With r2SCAN, we obtain for La₂CdO₂ (#139) a density of 6.10 g/cm³, an energy above competing phases of 24 meV/atom, a cohesive energy of 5.49 eV/atom and a states at Fermi level of 0.55 per eV per atom.

Calculations on LiV₂O₅ (#31) with r²SCAN+U yield a Curie Weiss temperature of -55 K.

Calculations on SbSeCl (C2/m) (+3% biaxial strain in the (100) plane) with rVV10 yield a lowest optical phonon at the zone centre (negative if imaginary) of 16.77 cm⁻¹.

With r2SCAN, we obtain for ScAgBi₂ (#123) a reflectance (450 nm) of 52 %, a reflectance (550 nm) of 62 %, a reflectance (633 nm) of 64 % and a reflectance (650 nm) of 63 %.

With r2SCAN, we obtain for a TaRu/H-terminated diamond (111) Schottky contact an interface energy of 1.22 J/m².

With r2SCAN, we obtain for a BaAu₂InSn(001) slab (#129) (top layer Ba, then Au) a work function of 1.88 eV.

Calculations on interfacial H interstitial, NiGe(001) on Ge(001) (impurity sheet density 1.03×10¹⁴ cm⁻²) with HSE06 (remark: the contact is strongly strained; an idealized interface; the same calculation in r2SCAN failed its lab check) yield an energy relative to the main interface site (as an interstitial, in the interior of Ge) of 1.71 eV, an energy relative to the main interface site (as an interstitial, in the interface) of -0.02 eV and an energy relative to the main interface site (as an interstitial, in the interior of NiGe) of 0.83 eV.

With r2SCAN, we obtain for Mn₂Hf₃Si₄ (#12) (biaxially strained by +1.5% in the (001) plane) (remark: doubtful) an energy relative to the unstrained cell of 7.336 meV/atom.

With r²SCAN+SOC, we obtain for SrCaPb (#62) a valence spin splitting of 0.00 meV, a valence spin splitting coefficient α of 0.00 eV Å, a conduction spin splitting of 0.00 meV and a conduction spin splitting coefficient α of 0.00 eV Å.

Calculations on Rh₂Pd₂Pt₃ (#12) with r2SCAN (remark: metallic, and in good metals electrons carry most of the heat) yield a bulk over shear modulus of 2.54, a longitudinal sound speed of 4.60 km/s, a transverse sound speed of 2.34 km/s, a mean sound speed of 2.62 km/s, a Debye temperature of 317 K and a minimum lattice thermal conductivity of 0.86 W/(m K).

With HSE06, we obtain for C10H20CuN2O4 (P1) a computed least direct gap of 4.78 eV.

With r2SCAN, we obtain for BaZn₃ScGaO₇ (#186) (remark: without LO-TO splitting) a highest zone-center phonon of 694 cm-1.

With r2SCAN, we obtain for K₄GeO₃(NH₂)₂ (#14) an energy above hull of 1 meV/atom, a cohesive energy of 3.57 eV/atom and a density of 2.51 g/cm³.

Calculations on Ca₂Lu₂O₅ (#123) with HISS+SOC (remark: doubtful) yield a hole mass (harmonic mean over directions) of 1.329 m_e.

Calculations on TcAs₄ (#2) with HSE06 yield a computed least direct gap of 1.08 eV and a computed band gap with spin-orbit coupling of 0.67 eV.

With r²SCAN+rVV10, we obtain for non-crystalline 47.1Ta₂O₅·52.9SiO₂ (remark: a learned potential made the glass; this method failed its lab check; its conductivities tend to be low) a Allen-Feldman thermal conductivity at 300 K of 0.601 W/(m K) and a thermal diffusivity at 300 K of 0.312 mm²/s.